Calculations on TaCO4 (R-3, #148) with r²SCAN+rVV10 yield a magnetic moment of 0.00 μB per formula unit.
With optB88-vdW+SOC, we obtain for the barium vanadium fluoride BaVF6 (R-3, #148) (remark: another spin order may be lower) a magnetic moment of 1.00 μB per formula unit.
With r2SCAN, we obtain for intermetallic Mg4NiRh3 (R-3m, #166) a magnetic moment of 0.00 μB per formula unit.
With r²SCAN+D4, we obtain for the titanium telluride Ti3Te2 (I4/mmm, #139) a magnetic moment of 0.00 μB per formula unit.
With r2SCAN, we obtain for BaCu4TiO(PO4)4 (P4/nmm) a magnetic moment of 0.00 μB per formula unit.
Calculations on spinel manganese(IV) oxide with HSE06 (remark: not the ground state) yield a magnetic moment of 3.0 μB per formula unit.
With r2SCAN, we obtain for Mg3Te2I2 (P-3m1, #164) a magnetic moment of 0.00 μB per formula unit.
Calculations on the titanium ruthenium copper telluride Ti8RuCu2Te (C2/m, #12) with HSE06+D3 yield a magnetic moment of 0.00 μB per formula unit.
With r²SCAN+rVV10, we obtain for the cesium neodymium telluride CsNdTe2 (R-3m, #166) (remark: 4f moments left out) a magnetic moment of 0.00 μB per formula unit.
With r2SCAN, we obtain for bridgmanite (magnesium metasilicate) a magnetic moment of 0.00 μB per formula unit.
With r²SCAN+U, we obtain for the indium molybdenum oxide In2MoO5 (C2/c, #15) (remark: the magnetic order is undecided) a magnetic moment of 2.0 μB per formula unit.
Calculations on LaCdBiO (P4/nmm) with r2SCAN yield a magnetic moment of 0.00 μB per formula unit.
Calculations on Fe2CoNi2 (I4mm) with rSCAN (remark: another spin order may be lower) yield a magnetic moment of 8.70 μB per formula unit.
With PBEsol, we obtain for La2NiSiO6 (P4/mmm, #123) (remark: another spin order may be lower) a magnetic moment of 0.55 μB per formula unit.
With r2SCAN, we obtain for 1T-CrTe2 (P-3m1) (remark: the magnetic order is undecided) a magnetic moment of 2.57 μB per formula unit.
Calculations on SbFeSe3 (R3c) with PBEsol yield a magnetic moment of 0.00 μB per formula unit.
With r2SCAN, we obtain for Y2CuP (Amm2) a magnetic moment of 0.93 μB per formula unit.
With r²SCAN+U, we obtain for Rb2CuClF3 (Aea2, #41) a magnetic moment of 1.00 μB per formula unit.
Calculations on the titanium aluminum oxide TiAlO3 (R-3, #148) with PBEsol+SOC (remark: other calculations of this phase find no net moment) yield a magnetic moment of 1.0 μB per formula unit.
Calculations on NaB5C (P4mm, #99) with r2SCAN yield a magnetic moment of 0.00 μB per formula unit.
With r²SCAN+rVV10, we obtain for Ba(BF4)F (Pmn21) a magnetic moment of 0.00 μB per formula unit.
Calculations on H2SiCO (I212121, #24) with r²SCAN+rVV10 yield a magnetic moment of 0.00 μB per formula unit.
With rev-vdW-DF2, we obtain for the strontium manganese arsenide SrMn2As2 (P-3m1, #164) (remark: not the ground state) a magnetic moment of 4.60 μB per formula unit.
Calculations on intermetallic Sc3NbCo4 (P4/mmm, #123) with PBEsol (remark: another spin order may be lower) yield a magnetic moment of 1.56 μB per formula unit.
Calculations on CrCu5As (P4/mmm) with WC (remark: not the ground state) yield a magnetic moment of 3.85 μB per formula unit.
Calculations on the silver mercury fluoride AgHgF7 (Imma, #74) with PBE yield a magnetic moment of 0.00 μB per formula unit.
Calculations on Be2BrF3 (Ama2, #40) with r2SCAN yield a magnetic moment of 0.00 μB per formula unit.
Calculations on the bismuth hafnium sulfide Bi2HfS5 (Pnma, #62) with r²SCAN+rVV10 yield a magnetic moment of 0.00 μB per formula unit.
With r²SCAN+U, we obtain for the lithium manganese tin oxide Li6Mn3Sn5O16 (P2/m, #10) (remark: the magnetic order is undecided) a magnetic moment of 5.00 μB per formula unit.
Calculations on ScCrS3 (R-3) with r2SCAN yield a magnetic moment of 3.0 μB per formula unit.
With r²SCAN+U+rVV10, we obtain for the zinc nickel oxide ZnNiO2 (P4/mmm, #123) a magnetic moment of 0.00 μB per formula unit.
With r²SCAN+U, we obtain for CuSeF6 (P-1, #2) a magnetic moment of 0.00 μB per formula unit.